Formula	Symmetry	System	Theory	Energy relative to the unstrained structure [meV atom⁻¹]	Average of the two in-plane principal stresses (tension taken as positive) [GPa]
fcc Ar	Fm-3m, no. 225	biaxial ε∥ = -0.8%, (111) plane	rVV10	0.243	-0.102